First-principles data

formula & space group & system & functional & remark & result & measured \\
\hline
rhombohedral MoS2 & - & two-dimensional (2D) nanosheet, 2-layer slab & PET-OMat-S+D3(BJ) (machine-learned potential) & - & cleaving energy 0.50 J/m² & - \\
tetragonal Au2Be & I4/mmm, tetragonal & - & DFT-r2SCAN & - & density 15.55 g/cm³; E_coh per atom 3.67 eV atom⁻¹; electronic DOS g(EF) 0.23 per eV per atom & - \\
CaCuO2 & Cmmm & - & DFT-r2SCAN & - & density 4.80 g/cm³; E_hull (compound itself excluded from the hull) 54 meV/atom; E_coh per atom 4.87 eV atom⁻¹ & - \\
cubic Ti3ZnN & Pm-3m, cubic & - & DFT-r2SCAN & - & incompressibility 174 GPa & - \\
tetragonal TiNbCAs & P4/mmm, tetragonal & - & MACE-MPA-0 (machine-learned potential) & - & incompressibility 196 GPa & - \\
trigonal Ge2Br & P-3m1, trigonal & - & r²SCAN+D4, averaged at 300 K & - & avg. mh* 0.46 m₀ & - \\
tetragonal CuSnO2 & P4mm, tetragonal & two-dimensional (2D) nanosheet, 2-layer slab & DFT (LDA) & doubtful & electron work function 4.95 eV & - \\
TiNbC & R3m & - & DFT-PBEsol & - & mean ρ0 × λ over crystal directions 10.05 10⁻¹⁶ Ω m²; resistivity–mean free path product in the basal plane 11.29 10⁻¹⁶ Ω m²; c-axis resistivity–mean free path product 8.237 10⁻¹⁶ Ω m²; Poisson's ratio from the Hill-averaged bulk and shear moduli 0.416 & - \\
tetragonal TlAu(CN)4 & I41/a, tetragonal & - & DFT-r2SCAN & - & formation energy from the elements 0.49 eV atom⁻¹ & - \\
scheelite CaWO4 & - & - & DFT-r2SCAN & - & density 6.14 g/cm³; E_coh per atom 6.44 eV atom⁻¹ & density = 6.12 g/cm³ (scheelite, X-ray density) \\
Ir3Te5Se & R3 & - & DFT-r2SCAN & - & magnetic moment 0.00 μB/atom & - \\
(11-20)-oriented trigonal Cd3ZnSe4 surface & P3m1, trigonal & 8.4 Å thin film & HSE06@PBE & - & surface ionisation energy 6.43 eV & - \\
CuSbOS & Pmn21 & - & DFT-HSE06 & - & calculated band gap 1.64 eV & - \\
cubic PtInSn & F-43m, cubic & - & r²SCAN+rVV10 & - & density 10.86 g/cm³; E_coh per atom 4.64 eV atom⁻¹; electronic DOS g(EF) 0.30 per eV per atom & - \\
monoclinic In2Ge3Se2Cl2 & Cm, monoclinic & - & r²SCAN+rVV10 & - & density 4.62 g/cm³; E_coh per atom 3.41 eV atom⁻¹ & - \\
Cu & Fm-3m & +3% uniaxial strain along [111], other dimensions held & LDA (VWN) & - & DOS within ~0.2 eV of EF 0.300 states/eV per atom; average vF 10.92 10⁵ m/s; ħω_p (directional average) 9.002 eV; ωp (basal plane) 9.017 eV; intraband plasma frequency ωp (E ∥ c) 8.973 eV; mean ρ0 × λ over crystal directions 6.659 10⁻¹⁶ Ω m² & unstrained Cu (Fm-3m): plasma energy = 9 eV (approximate, Drude plasma energy), plasma energy = 9.3 eV (bulk, Drude parameter), plasma energy = 8.7 eV (Drude fit with constant interband permittivity) \\
cubic WRu2Al & Fm-3m, cubic & - & DFT (LDA) & - & lowest ω_opt(Γ) (< 0 if imaginary) 149.1 cm-1 & - \\
Tl2WO4 & C2/m & - & DFT-PBE & - & V/N 21.8 Å3/atom & - \\
Fe9Si3O16 & R3m & - & r²SCAN+U & the magnetic order is undecided & magnetic moment 0.71 μB/atom & - \\
W5Ge3 & I4/mcm & - & DFT-r2SCAN & - & calculated band gap 0.00 eV & - \\
Hf3TiSSe7 & Cm & sheet, 2 layers & PBE+D3(BJ) & doubtful & cleaving energy 0.52 J/m² & - \\
CdVO3 & Pnma & - & r²SCAN+rVV10 & - & incompressibility 96 GPa & - \\
hexagonal RaHgTeS & P63mc, hexagonal & - & vdW-DF-cx & - & V/N 36.0 Å3/atom & - \\
CaPbEu2Se4 & Pmmm & - & DFT-r2SCAN & - & G 30.7 GPa; modulus of elasticity 76 GPa & - \\
orthorhombic BaMg2RhH8 & Pmmm, orthorhombic & - & r²SCAN+rVV10, for the best-conducting or the mean polarisation & - & lowest plasmon energy for the most conductive or the average polarisation 2.11 eV & - \\
monoclinic Na3SiBO5 & Cm, monoclinic & - & a learned potential, which relaxed it where DFT didn't & - & V (MLIP-relaxed) 12.74 Å3/atom; E_form (relaxed and evaluated with an ML potential) -2.532 eV atom⁻¹; energy above hull after MLIP-only relaxation 93 meV/atom & - \\
AgTaO3 & Pm-3m & - & HSE06@PBE & - & calculated direct gap Eg,dir 4.199 eV & - \\
CsBa2Ta3O10 & P4/mmm & - & DFT-r2SCAN & - & density 7.38 g/cm³; E_hull (compound itself excluded from the hull) -4 meV/atom; E_coh per atom 6.74 eV atom⁻¹ & - \\
monoclinic Rb2Be2O3 & C2/c, monoclinic & - & r²SCAN+rVV10 & - & V/N 17.3 Å3/atom & - \\
orthorhombic NaSbTeSe & P212121, orthorhombic & gap: HSE06, wavelength: 589, thickness: 500 & HSE06 (with r²SCAN's spin-orbit coupling added) & - & calculated band gap including spin-orbit coupling 0.78 eV; calculated lowest direct gap minus fundamental gap (SOC included) 0.01 eV & - \\
alpha-PbO2-type SnO2 & Pbcn & (001) surface, 5.3 Å film & HSE06@PBE & - & surface ionisation energy 8.64 eV & SnO2 (P42/mnm): surface ionisation energy = 7.9 eV (valence band maximum relative to vacuum) \\
rhombohedral Ba2PCl & R-3m, rhombohedral & - & DFT-r2SCAN & - & formation energy from the elements -1.97 eV atom⁻¹ & - \\